Simulation summary

## monoclinic ordered BaSe₀.₂S₀.₆Te₀.₂ [Cm, monoclinic]
PBEsol results
remark: doubtful
effective mass of electrons: 0.39 m0

## orthorhombic MgSn₂Te₃ [Fddd, orthorhombic]
r2SCAN+rVV10 results
effective mass of electrons: 0.24 m0